{"compound": "Np3HfZr2N6", "space_group": "C2/m, no. 12", "method": "r2SCAN", "magnetic moment per atom [μB/atom]": 0.0}
{"compound": "La2YScO", "space_group": "P4/mmm, no. 123", "method": "r2SCAN+rVV10", "magnitude of CQ(O) [MHz]": 1.45, "max. NQR freq. (O) [MHz]": 0.434}
{"compound": "Sc3ZrAs2", "space_group": "P-4m2, no. 115", "method": "r2SCAN", "ab-plane electron-phonon resistivity at 300 K [μΩ·cm]": 38.17, "ρph(300 K) along c [μΩ·cm]": 115.3, "λep": 0.353, "mean free path of electrons at 300 K [nm]": 4.047}
{"compound": "Zr3RhPtAuZn3", "space_group": "P-6, no. 174", "method": "r2SCAN", "K0 [GPa]": 149}
{"compound": "Hf2MnSi2", "space_group": "P4/mbm, no. 127", "method": "r2SCAN", "magnitude of CQ(Mn) [MHz]": 5.11, "max. NQR freq. (Mn) [MHz]": 1.53, "principal EFG component Vzz at the Si site [×10²¹ V/m²]": -1.95, "electric field gradient asymmetry η at the silicon nucleus": 0.69}
{"compound": "RbSb", "space_group": "P2_12_12_1, no. 19", "method": "r2SCAN + spin-orbit coupling", "spin-splitting energy ΔE (VB) [meV]": 14, "valence-band linear Rashba/Dresselhaus spin-splitting coefficient [eV Å]": 0.47, "spin splitting ΔCB [meV]": 17, "coefficient α of the linear-in-k spin splitting in the conduction band [eV Å]": 0.24}
{"compound": "TaMo3Ni2", "space_group": "Fmm2", "method": "HSE06", "Debye temperature derived from elastic moduli [K]": 449.0}
{"compound": "ZnSe(110) on top of SnTe(110)", "method": "r2SCAN+rVV10", "separation work [J/m2]": 0.25, "shortest film–substrate distance [Å]": 2.77, "interfacial dipole shift [eV]": 0.32}
{"compound": "PdAl2", "space_group": "Fm-3m, no. 225", "system": "-1.5% biaxial strain in the (110) plane", "method": "HSE06", "cell volume per atom [Å3/atom]": 17}
{"compound": "YWN3", "space_group": "R3c, no. 161", "method": "r2SCAN + spin-orbit coupling", "intrinsic carrier concentration ni at T = 900 K [cm⁻³]": 1.3e+16}
{"compound": "Hf4Ir7Si6", "space_group": "Im-3m, no. 229", "method": "r2SCAN", "n(Hf 5d) per atom summed over filled states": 3.1, "normalized first moment of the occupied Hf 5d projected density of states about EF [eV]": -4.27, "n(Ir 5d) per atom summed over filled states": 8.0, "normalized first moment of the occupied Ir 5d projected density of states about EF [eV]": -4.40, "n(Si 3p) per atom summed over filled states": 2.9, "normalized first moment of the occupied Si 3p projected density of states about EF [eV]": -5.21}
{"compound": "Ba3ZnON2", "space_group": "P4/mmm", "method": "r2SCAN", "εs": 55}